DFT results

Compound; Symmetry; Method; Remark; K/μ; Longitudinal wave speed cL [km s⁻¹]; Transverse sound velocity [km s⁻¹]; Mean sound velocity vm [km s⁻¹]; Characteristic Debye temperature Θ [K]; Glass limit of κ_lat [W/mK]
Ag2CuSnTe4; I-42m; r2SCAN+rVV10; metallic, and in good metals electrons carry most of the heat; 4.14; 3.27; 1.40; 1.58; 151; 0.35
BaPd3P; P4/nmm, tetragonal; DFT-r2SCAN; metallic, and in good metals electrons carry most of the heat; 3.13; 4.15; 1.97; 2.21; 244; 0.62
brannerite-type ZnV2O6; -; DFT-r2SCAN; -; 1.62; 5.03; 2.93; 3.25; 433; 1.2
Sc4Rh2InGa; R-3m, rhombohedral; DFT-r2SCAN; metallic, and in good metals electrons carry most of the heat; 3.17; 4.96; 2.34; 2.63; 296; 0.77
C10H11ClO2; P-1, triclinic; r2SCAN+rVV10; -; 2.28; 3.69; 1.94; 2.17; 309; 0.96
Hf2MnCo6; Fmmm, orthorhombic; DFT-r2SCAN; metallic, and in good metals electrons carry most of the heat; 1.95; 5.17; 2.86; 3.18; 401; 1.1
Cs5GeP3; Pnma, orthorhombic; r2SCAN+rVV10; -; 2.24; 2.66; 1.41; 1.57; 141; 0.28
La3ONS2; C2/m; DFT-r2SCAN; -; 1.88; 4.73; 2.64; 2.94; 307; 0.69
Zn7(SO4)2(OH)10; P-1; DFT-r2SCAN; -; 2.60; 5.12; 2.58; 2.89; 404; 1.3
La3Ni2O7; Cmcm, orthorhombic; r2SCAN+U; -; 2.37; 5.87; 3.05; 3.41; 436; 1.2
C4H6Cl4Cu4N4; P21/c, monoclinic; r2SCAN+rVV10; -; 2.68; 4.04; 2.02; 2.26; 289; 0.83
Ti2Mo2Ni; I4/mmm, tetragonal; DFT-r2SCAN; metallic, and in good metals electrons carry most of the heat; 2.21; 6.34; 3.37; 3.77; 457; 1.2
C5H5BF3NO; P-1, triclinic; r2SCAN+rVV10; -; 2.52; 3.52; 1.79; 2.01; 283; 0.88
SrAu2Ge2; P4/nmm, tetragonal; DFT-r2SCAN; metallic, and in good metals electrons carry most of the heat; 3.57; 3.38; 1.53; 1.72; 184; 0.46
Pd2Pt2Cu; Immm, orthorhombic; DFT-r2SCAN; metallic, and in good metals electrons carry most of the heat; 3.66; 4.36; 1.95; 2.20; 269; 0.77
Zr6C2N; P42/mnm, tetragonal; DFT-r2SCAN; metallic, and in good metals electrons carry most of the heat; 1.78; 6.76; 3.83; 4.26; 495; 1.2
Sr2BiGeS5; Cmc21, orthorhombic; r2SCAN+rVV10; metallic, and in good metals electrons carry most of the heat; 1.90; 4.20; 2.34; 2.60; 266; 0.58
Ta2CTe2; P-3m1, trigonal; r2SCAN+rVV10; metallic, and in good metals electrons carry most of the heat; 1.29; 3.52; 2.17; 2.39; 264; 0.60
BaCaTa2O7; Immm; DFT-r2SCAN; -; 1.85; 5.87; 3.29; 3.66; 452; 1.2
C28H32O4S2; P-1, triclinic; r2SCAN+rVV10; -; 2.07; 3.71; 2.01; 2.24; 321; 0.99
Ca2TiIr3; P63/mmc, hexagonal; DFT-r2SCAN; metallic, and in good metals electrons carry most of the heat; 2.86; 4.47; 2.18; 2.45; 278; 0.71
ErRh3B2; P6/mmm, hexagonal; DFT-r2SCAN; metallic, and in good metals electrons carry most of the heat; 1.99; 6.01; 3.29; 3.67; 466; 1.3
Zr2Co3Ru; P63/mmc, hexagonal; DFT-r2SCAN; metallic, and in good metals electrons carry most of the heat; 4.20; 5.08; 2.16; 2.44; 297; 0.88
Ti2CoGe2; C2/m, monoclinic; DFT-r2SCAN; metallic, and in good metals electrons carry most of the heat; 2.22; 6.08; 3.22; 3.60; 438; 1.2